Computed values

formula & space group & functional & result \\
\hline
GaB$_{4}$As$_{2}$P$_{2}$Sb & P1, no. 1 & PET-OMAD-S (machine-learned potential) & unit-cell volume (Z = 1) 149.5 Å³ \\
Ni$_{2}$RhPt$_{3}$ & P4/mmm, no. 123 & r2SCAN & conventional cell volume 81.90 Å³; number of atoms in the cell 6 \\
delafossite InCuO$_{2}$ & - & PBE & unit cell volume (hexagonal axes) 170.5 Å³; number of formula units Z 3 \\
MgHg$_{3}$STe$_{3}$ & Amm2, no. 38 & SCAN & volume of the conventional unit cell 509.2 Å³; number of formula units Z 2 \\